{"formula": "HoFeSi3", "sg": "I4mm", "case": "(112) surface", "xc": "BEEF-vdW, on RPBE's structures", "adsorption energy of H by BEEF-vdW [eV]": -0.55, "adsorption energy of CH3 by BEEF-vdW [eV]": 0.00, "adsorption energy of H less that of CH3 by BEEF-vdW [eV]": -0.55}